Within SevenNet-0 (machine-learned potential), HfO2 (space group P42/nmc) is found to have a unit cell volume (6 atoms) of 67.66 Å³.
Au$_2$LiN (space group P4/mmm, #123) was studied in MACE-MPA-0 (machine-learned potential), where its unit cell volume (Z = 1) equals 72.27 Å³ and its volume per atom equals 18.07 Å³.
GdSc3In2N6 (space group P3m1) was studied in r²SCAN, where its unit cell volume (12 atoms) equals 150.0 Å³.
Kr (space group Im$\bar{3}$m, #229) was studied in r²SCAN+D3(BJ), where its unit cell volume (2 atoms) equals 94.93 Å³.
Within PBEsol, Ca$_3$PClIBr (space group Pmmm, #47) is found to have a unit cell volume (Z = 1) of 201.2 Å³ and a volume per atom of 28.74 Å³.
spinel Ti$_2$MgO$_4$ was studied in MACE-MPA-0 (machine-learned potential), where its unit cell volume (56 atoms) equals 621.2 Å³ and its volume per atom equals 11.09 Å³.
Co$_8$ZrHf$_3$ (space group R3m, #160) was studied in r²SCAN, where its unit cell volume (hexagonal axes) equals 493.9 Å³, its number of formula units Z equals 3 and its volume per atom equals 13.72 Å³.
MgCdTe2 (space group P-4m2) was studied in PBEsol, where its unit cell volume (4 atoms) equals 135.2 Å³ and its volume per atom equals 33.79 Å³.
Co$_3$Zr$_2$Ca$_2$Si$_3$ (space group P4/nmm, #129) was studied in r²SCAN, where its unit cell volume equals 378.8 Å³ and its number of formula units Z equals 2.
Within PET-OMAD-S+D3(BJ) (machine-learned potential), AlGa$_5$N$_6$ (space group P3m1, #156) is found to have a unit cell volume of 132.5 Å³, a number of atoms in the cell of 12 and a volume per atom of 11.04 Å³.
Bi$_2$Pu (space group Cmcm, #63) was studied in r²SCAN+rVV10, where its unit cell volume equals 354.6 Å³ and its number of atoms in the cell equals 12.
α-cristobalite GeO$_2$ (space group P4$_1$2$_1$2, #92) was studied in PET-OMAD-S (machine-learned potential), where its unit cell volume (12 atoms) equals 177.8 Å³.
Within revTPSS, tetragonal InTlSe$_2$ (space group I4/mcm, #140) is found to have a unit cell volume of 443.2 Å³, a number of formula units Z of 4 and a volume per atom of 27.70 Å³.
AgMnBr4 (space group P2_1/c, monoclinic) was studied in r²SCAN+rVV10, where its unit cell volume equals 320.0 Å³ and its number of atoms in the cell equals 12.
Within r²SCAN+rVV10, ZnHf$_4$N$_2$ (space group Cmcm, #63) is found to have a unit cell volume (Z = 4) of 412.7 Å³.
CsMn(CN)3 (space group Fm-3m) was studied in r²SCAN, where its unit cell volume (Z = 8) equals 1016 Å³ and its volume per atom equals 15.88 Å³.